Calculated properties

Li2PuF6 in P-31m by r²SCAN+U -> other spins edge below the valence band top 1.81 eV, other spins edge above the conduction band bottom 0.97 eV
ZnMnTa2O8 in C2 by r²SCAN+U -> other spins edge below the valence band top 0.09 eV, other spins edge above the conduction band bottom 1.00 eV
HgFe(SCN)4 in No. 82 by r²SCAN -> other spins edge below the valence band top 1.46 eV, other spins edge above the conduction band bottom 0.67 eV
KSrNpCl6 in No. 163 by r²SCAN+U -> other spins edge below the valence band top 2.20 eV, other spins edge above the conduction band bottom 0.84 eV
monoclinic LuNiO3 by r²SCAN+U -> other spins edge below the valence band top 0.68 eV, other spins edge above the conduction band bottom 1.32 eV
VOF in No. 10 by r²SCAN+U -> other spins edge below the valence band top 3.14 eV, other spins edge above the conduction band bottom 1.22 eV
InCrF6 in No. 12 by r²SCAN+U+rVV10 -> other spins edge below the valence band top 2.05 eV, other spins edge above the conduction band bottom 0.33 eV
CoPtNpO6 in No. 163 by r²SCAN+U -> other spins edge below the valence band top 0.32 eV, other spins edge above the conduction band bottom 0.10 eV